Simulation summary

Na₂FeRhO₄ in P2/m | r2SCAN+U | magnetic moment: 0.00 μ_B/atom